Q: What does r²SCAN give for LiSn2Te3 (P4/mmm)?
A: The cell volume is 354.8 Å³ and the number of atoms in the cell is 12.

Task: estimate the PET-OMAD-S (machine-learned potential) result for ScAl2BSb4 (P3m1).
Answer: unit cell volume (Z = 1) 215.5 Å³

Task: estimate the PET-MAD-S 1.6 (machine-learned potential) result for SnGe (Pmna).
Answer: cell volume 231.2 Å³ and number of formula units Z 4

Task: estimate the r²SCANh result for zinc tantalate (P42/mnm).
Answer: unit-cell volume 205.2 Å³ and number of formula units Z 2

Task: estimate the vdW-DF-C09 result for WMoO6 (Amm2).
Answer: volume of the unit cell 224.8 Å³ and number of formula units Z 2

Q: What does r²SCAN give for VCu (P4/nmm)?
A: The cell volume (8 atoms) is 100.8 Å³ and the volume per atom is 12.60 Å³.

Q: What does PBEsol give for MgTaCo2 (Fm-3m)?
A: The volume of the conventional unit cell (16 atoms) is 211.7 Å³.

Q: What does r²SCAN give for Ca6P3Br2Cl (P31m)?
A: The unit cell volume (Z = 1) is 357.3 Å³ and the volume per atom is 29.78 Å³.

Q: What does PBE give for NaLi2CuMoSe4 (P-42m) (remark: not the ground state)?
A: The conventional cell volume is 231.6 Å³ and the number of atoms in the cell is 9.

Task: estimate the PBEsol result for LiNbO3-type lithium tantalate.
Answer: unit cell volume (hexagonal axes, 30 atoms) 315.8 Å³ and volume per atom 10.53 Å³

Task: estimate the r²SCAN+D3(BJ) result for Pt4S3Se5 (P3m1).
Answer: volume of the conventional unit cell 242.0 Å³, number of atoms in the cell 12 and volume per atom 20.16 Å³

Task: estimate the MACE-MPA-0 (machine-learned potential) result for HfRuCoSi (F-43m).
Answer: unit cell volume 223.0 Å³ and number of formula units Z 4